[r²SCAN+rVV10] Ba3Cd2As4 in C2/m: compression modulus = 46 GPa
[optB88-vdW] HfCu3 in Pm-3m: minimum optical phonon frequency ω_min at the Γ point (imaginary modes negative) = 55.01 cm^-1
[r²SCAN+rVV10] galena (PbS) in Fm-3m: ΔEf = -0.67 eV atom⁻¹; vs experimental value: formation enthalpy = -100.4 kJ/mol (298 K)
[r²SCAN+rVV10 with HSE06 band edges] C17H15N3O4S in P-1, substitutional chlorine impurity at the oxygen site (ClO), Wyckoff position 2i (0.48, 0.56, 0.74): ZPL position for electron capture by a center of charge +1 = 2.42 eV, relaxation energy E_rel (electron capture, initial charge +1) = 0.27 eV, average phonon energy ⟨ħω⟩ for electron trapping at a defect of charge +1 = 113 meV, emission peak energy for radiative electron capture in charge state +1 = 2.15 eV, FWHM at 300 K of the luminescence from electron capture by a centre of charge +1 = 0.42 eV